Computed values

Task: estimate the DFT (r2SCAN) result for monoclinic Pd<sub>2</sub>AsTe in P2<sub>1</sub>/c.
Answer: compression modulus 92 GPa